With r²SCAN, we obtain for Cs4 O10 Pa3 (I4/mmm) (at 600 K) a wavenumber below which modes carry 50% of the heat in a polycrystal with 100 nm grains of 81 1/cm and a wavenumber below which modes carry 90% of the heat in a polycrystal with 100 nm grains of 319 1/cm.

With r²SCAN, we obtain for Al1 Ca2 Zn2 (Immm) an average volume per atom of 22.8 A^3/atom.

Calculations on Ge4 La2 Rh3 Sn1 (P-4m2) with r²SCAN yield a reflectance at 450 nm of 45 %, a reflectance at 550 nm of 47 %, a reflectance at 633 nm of 48 % and a reflectance at 650 nm of 49 %.

With HSE06 + spin-orbit coupling, we obtain for electron carriers in Ag1 Cl3 Cs1 (I4/mmm) a Seebeck coefficient α for a doping density of 1e+18/cm³ at 600 K of -10 uV/K, a Seebeck coefficient α for a doping density of 1e+19/cm³ at 600 K of -10 uV/K, a Seebeck coefficient α for a doping density of 1e+20/cm³ at 600 K of -11 uV/K and a Seebeck coefficient α for a doping density of 1e+21/cm³ at 600 K of -13 uV/K.

With r²SCAN, we obtain for Co1 Mn3 Ti4 (Pmmm) a density of states at the Fermi level of 0.79 per eV per atom.

With r²SCAN, we obtain for Au3 Sn2 Y2 (R-3m) a reflectance at 450 nm of 56 %, a reflectance at 550 nm of 59 %, a reflectance at 633 nm of 60 % and a reflectance at 650 nm of 59 %.

With r²SCAN, we obtain for Pd8CuSi2 (C2/m) a bulk modulus K of 164 GPa.

With r²SCAN+U, we obtain for NiSi(BO3)2 (R-3) (temperature: 300) (remark: without scattering by spins) a r2SCAN+U Boltzmann-transport lattice thermal conductivity κ$_l$ along the highest-κ direction at 300 K of 25.69 W m-1 K-1, a directionally averaged isotopically pure lattice thermal conductivity κ$_{lat}$ at 300 K from the Boltzmann transport equation with r²SCAN+U of 23.99 W m-1 K-1, an a-axis lattice thermal conductivity κ$_{lat}$ at 300 K (r2SCAN+U, phonon BTE) of 25.69 W m-1 K-1, a lattice contribution to the thermal conductivity along b at 300 K (Peierls–Boltzmann equation, r2SCAN with a Hubbard U correction) of 25.69 W m-1 K-1 and a c-axis lattice thermal conductivity at 300 K from the Boltzmann transport equation with r2SCAN+U of 18.73 W m-1 K-1.